* tetragonal SrCuFeB2 (I-4m2): HSE06 hybrid DFT (remark: doubtful; without LO-TO splitting) highest optical phonon frequency at Γ 569 1/cm
* In2Ga4NP4As (P1), +1% biaxial strain in the (100) plane: HSE06 hybrid DFT (remark: without LO-TO splitting) highest optical phonon frequency at Γ 538 1/cm
* tetragonal YNbGe (P4/nmm): HISS (remark: without LO-TO splitting) highest optical phonon frequency at Γ 261 1/cm
* cubic LiRh2Al (Fm-3m): r2SCAN meta-GGA (remark: without LO-TO splitting) highest optical phonon frequency at Γ 458 1/cm
* tetragonal SbAlO2S (P4mm): MACE-MPA-0 (machine-learned potential) (remark: without LO-TO splitting) highest optical phonon frequency at Γ 513 1/cm
* Nb2CAs MAX phase: r2SCAN meta-GGA (remark: without LO-TO splitting) highest optical phonon frequency at Γ 597 1/cm
* trigonal Zn2Hg4Se5Te (P3m1), +2% equibiaxial strain in (10-10): PET-MAD-S 1.6 (machine-learned potential) (remark: without LO-TO splitting) highest optical phonon frequency at Γ 211 1/cm
* orthorhombic Ta2NiIrPt2Zn2 (C222), -0.8% equibiaxial strain in (001): DFT (PBEsol) (remark: without LO-TO splitting) highest optical phonon frequency at Γ 233 1/cm
* SrAl2C2 (P-3m1), -1% biaxial strain in the (0001) plane: DFT (PBEsol) (remark: without LO-TO splitting) highest optical phonon frequency at Γ 583 1/cm
* AlSe, ultrathin sheet: DFT-LDA (remark: without LO-TO splitting) highest optical phonon frequency at Γ 462 1/cm
* SnZnSe2 (Cm): PET-OMAD-S (machine-learned potential) (remark: without LO-TO splitting) highest optical phonon frequency at Γ 223 1/cm
* MgHfPtZn (F-43m), +1.5% biaxial strain in the (001) plane, other dimensions held: HSE06 hybrid DFT (remark: without LO-TO splitting) highest optical phonon frequency at Γ 261 1/cm
* spinel Hf3N4: r2SCAN meta-GGA (remark: without LO-TO splitting) highest optical phonon frequency at Γ 818 1/cm
* Zn6TeS4Se (Cm): PET-OMAD-S+D3(BJ) (machine-learned potential) (remark: without LO-TO splitting) highest optical phonon frequency at Γ 344 1/cm
* monoclinic CsRbPb2STe2 (Cm), strained +3.6% in shear between [001] and [010]: DFT (PBEsol) (remark: without LO-TO splitting) highest optical phonon frequency at Γ 235 1/cm
* trigonal NaSrSbCl6 (P312): BLYP (remark: without LO-TO splitting) highest optical phonon frequency at Γ 226 1/cm